Computed values

| compound | space group | system | theory | result |
|---|---|---|---|---|
| YScS3 | Pnma, no. 62 | 600 K | r²SCAN | median speed of the phonons responsible for heat conduction along the hardest heat-flow direction 1.6 km/s; median lifetime of phonons carrying heat along the worst-conducting direction 1.3 ps |
| Na2PdSe2 | Cmc2_1, no. 36 | 300 K | r²SCAN | median speed of the phonons responsible for heat conduction along the hardest heat-flow direction 1.2 km/s; median lifetime of phonons carrying heat along the worst-conducting direction 8.5 ps |
| LiVO2 | C2/m, no. 12 | 600 K | r2SCAN+U | median group speed of heat-carrying modes in the direction of best heat conduction 3.2 km/s; median τ of heat-carrying phonons along the κ_max direction 0.92 ps |
| Ba2ScInS5 | Cmc2_1, no. 36 | 600 K | r2SCAN+rVV10 | median group speed of heat-carrying modes in the direction of best heat conduction 1.7 km/s; median τ of heat-carrying phonons along the κ_max direction 4.2 ps |
| Se2F | P1, no. 1 | 300 K | r2SCAN+rVV10 | median speed of the phonons responsible for heat conduction along the hardest heat-flow direction 1.1 km/s; median lifetime of phonons carrying heat along the worst-conducting direction 3.2 ps |
| PuBr3-type NdBr3 | - | 600 K | r2SCAN+rVV10 | median speed of the phonons responsible for heat conduction along the hardest heat-flow direction 1.1 km/s; median lifetime of phonons carrying heat along the worst-conducting direction 13 ps |
| La2MnZnAs2O2 | P-4m2, no. 115 | 600 K | r²SCAN | median group speed of heat-carrying modes in the direction of best heat conduction 1.8 km/s; median τ of heat-carrying phonons along the κ_max direction 5.7 ps |
| KPt2S3 | R-3m, no. 166 | 300 K | r²SCAN | median speed of the phonons responsible for heat conduction along the hardest heat-flow direction 1.0 km/s; median lifetime of phonons carrying heat along the worst-conducting direction 18 ps |
| MgFeP4O12 | C2/c, no. 15 | 600 K | r2SCAN+U | κ-weighted median phonon speed 2.7 km/s |
| MgO | Ibam, no. 72 | 300 K | r²SCAN | median group speed of heat-carrying modes in the direction of best heat conduction 4.8 km/s; median τ of heat-carrying phonons along the κ_max direction 12 ps |
| LaYZn2As2O2 | P4mm, no. 99 | 300 K | r²SCAN | median speed of the phonons responsible for heat conduction along the hardest heat-flow direction 2.0 km/s; median lifetime of phonons carrying heat along the worst-conducting direction 31 ps |
| CuInMo2O8 | C2/c, no. 15 | 300 K | r²SCAN | median group speed of heat-carrying modes in the direction of best heat conduction 2.2 km/s; median τ of heat-carrying phonons along the κ_max direction 5.0 ps |